DFT results

With r2SCAN+rVV10, we obtain for BaYAlTe4 (space group P21/m) an aluminum electric field gradient (Vzz) of 0.48 ×10²¹ V/m², an asymmetry parameter η of the Al EFG tensor of 0.29, a magnitude of CQ(Al) of 1.71 MHz and a highest NQR transition frequency for Al of 0.504 MHz.
Calculations on MnSn2Cl6 (space group P42/mnm) with r2SCAN+U+rVV10 yield a manganese electric field gradient (Vzz) of 0.56 ×10²¹ V/m², an asymmetry parameter η of the Mn EFG tensor of 0.78, a magnitude of CQ(Mn) of 4.46 MHz, a highest NQR transition frequency for Mn of 1.22 MHz, a tin electric field gradient (Vzz) of -2.27 ×10²¹ V/m² and an asymmetry parameter η of the Sn EFG tensor of 0.44.
Calculations on PuBr2Cl4 (space group C2/m) with r2SCAN+rVV10 yield a bromine electric field gradient (Vzz) of 104 ×10²¹ V/m², an asymmetry parameter η of the Br EFG tensor of 0.06, a magnitude of CQ(Br) of 774 MHz and a highest NQR transition frequency for Br of 387 MHz.
With DFT (r2SCAN), we obtain for Pd8Cu2Te (space group C2/m) a copper electric field gradient (Vzz) of -0.70 ×10²¹ V/m², an asymmetry parameter η of the Cu EFG tensor of 0.52, a magnitude of CQ(Cu) of 3.72 MHz, a highest NQR transition frequency for Cu of 1.94 MHz, a tellurium electric field gradient (Vzz) of -7.04 ×10²¹ V/m² and an asymmetry parameter η of the Te EFG tensor of 0.02.